vanadium molybdenum oxide (V<sub>3</sub>MoO<sub>6</sub>) (R3, No. 146), start: r²SCAN+U | G0W0 from r2SCAN+U | band gap by G0W0 from r2SCAN+U: 1.17 eV | least direct gap within one spin by G0W0 from r2SCAN+U: 1.21 eV | splitting of the conduction edge between the spins by G0W0 from r2SCAN+U: 0.00 eV | splitting of the valence edge between the spins by G0W0 from r2SCAN+U: 0.00 eV